compound	symmetry	system	theory	remark	result	experiment
gamma-TiAl	-	-1.5% isotropic strain within the (001) plane	revPBE	without LO-TO splitting	highest Γ-point phonon frequency 303 cm-1	-
LuTaO4(001)	P2/c, no. 13	thickness t = 10.5 Å	HSE06@PBE	-	surface ionization potential 7.84 eV	-
La3WO6(BO3)	P63	-	r2SCAN	-	crystal density 6.60 g cm⁻³; ΔE vs. competing phases -17 meV per atom; cohesive energy (E_coh) 7.00 eV per atom	-
CsCuCdS2	C2221	-	r2SCAN+rVV10	-	average volume per atom 26.0 Å^3/atom	-
CsAu3Sn4(0001)	P-3m1, no. 164	-	PBE	-	workfunction 1.55 eV	-
B2 RuGa	Pm-3m, no. 221	-1% isotropic strain within the (110) plane	PET-MAD-S 1.6 (machine-learned potential)	-	lowest q = 0 optical phonon frequency ν_opt (minus sign if imaginary) 205.6 cm-1	-
In2GaAl2As5	Cm, no. 8	-	PBE	-	average volume per atom 25.8 Å^3/atom	-
CuZn3	P6_3/mmc, no. 194	-	r2SCAN	-	E_form -0.09 eV per atom	CuZn3 (phase not stated): formation enthalpy = -30.1 kJ/mol (298 K)